- Mo3ReS8 (space group Cm, No. 8), free-standing 2D crystal, 1-layer: PBE+D3(BJ) energy of cleavage 0.54 J m⁻²
- TaS2 (space group R-3m, No. 166), free-standing 2D crystal, 1-layer: LDA (VWN) (remark: doubtful: it includes the strain energy of another functional's geometry) energy of cleavage 0.26 J m⁻²
- Sb4SeS5 (space group Cm, No. 8), free-standing 2D crystal, thickness of 3 layers: PBE+D3 energy of cleavage 0.35 J m⁻²
- Sb2Se2Te (space group R3m, No. 160), free-standing 2D crystal, 1-layer: PET-MAD-S 1.6+D3(BJ) (machine-learned potential) energy of cleavage 0.37 J m⁻²
- As2O3 (space group Fdd2), sheet, 2 layers: PBE+D3(BJ) energy of cleavage 0.22 J m⁻²
- tolbachite (CuCl2), free-standing 2D crystal, thickness of 2 layers: SevenNet-0+D3(BJ) (machine-learned potential) energy of cleavage 0.21 J m⁻²
- I-Cu2WS4 (space group I-42m), sheet, 3 layers: PBE+D3(BJ) energy of cleavage 0.44 J m⁻²
- ZrS2 (space group P-3m1, No. 164), free-standing 2D crystal, 1-layer: PBE+D3(BJ) energy of cleavage 0.40 J m⁻²